KBe₂(BO₃)F₂ (R32); r²SCAN; net magnetic moment 0.00 μB/formula unit
spinel CdFe₂O₄; HSE06+D3 (remark: in its own antiferromagnetic order); net magnetic moment 0.00 μB per formula unit
Na₂BaCoV₂O₈ (P3̄); r2SCAN+U (remark: the magnetic order is undecided); total spin moment 3.00 μB per formula unit
EuSiF₆ (R3̄m); r²SCAN (remark: the magnetic order is undecided); total magnetic moment per formula unit 7.00 μ_B
LiFe₂Cl₅ (I4₁/amd); r2SCAN+U; magnetic moment 0.00 μB per formula unit
glaserite-type Tl₂MoO₄ (P3̄m1); r²SCAN; net magnetic moment 0.00 μB/formula unit
TlAlS2 (C2/c); r2SCAN+rVV10; magnetic moment 0.00 μB per formula unit
CuNbO₃ (R3c); r2SCAN+rVV10; magnetic moment 0.00 μB/formula unit
CrIrCl₆ (C2); r2SCAN+U+rVV10; magnetic moment 3.00 μB per formula unit
SrCu₂P₄ (I4/mmm); r²SCAN; total magnetic moment per formula unit 0.00 μB
Sr2PaS4 (Pbam); r2SCAN+rVV10; magnetic moment per formula unit 0.00 μB
Rb₂Bi₂S₃F₂ (C2/m); r2SCAN+rVV10; M_tot 0.00 μB per formula unit
YbBeSi (P63/mmc); r²SCAN; magnetic moment per formula unit 0.02 μB
MnNiCl₂Br₂ (C2/m); GGA-PBE (remark: another spin order may be lower); net moment per formula unit 7.00 μB
Hf₃TaMn₄ (P4/mmm); r²SCAN; total magnetic moment 5.37 μB/formula unit
TiRuSbO6 (P312); r²SCAN; total magnetic moment 0.00 μB/formula unit
Li₂SrV₂O₇ (Cmcm); PBE+U; magnetic moment 0.00 μB per formula unit
Sr₇NiTi₆Ir₂O₂₄ (P1); HSE; net moment 0.00 μB/formula unit
Li₂YNpCl₈ (P2/m); r2SCAN+rVV10; total magnetic moment 4.00 μB per formula unit
Pd₁₅InBi₄ (P4/mmm); MS2; magnetic moment 0.00 μB/formula unit
SrSnTe2 (R-3m); r2SCAN+rVV10; net magnetic moment 0.00 μB per formula unit
B2 TmZn; DFT-LDA (remark: another spin order may be lower); net moment per formula unit 1.19 μB
C₂₀H₁₂N₄NiS₈ (P1̄); r2SCAN+rVV10; total spin moment 0.00 μB/formula unit
ilmenite-type MnTiO₃; GGA-PBEsol (remark: in its own antiferromagnetic order); net magnetic moment 0.00 μB/formula unit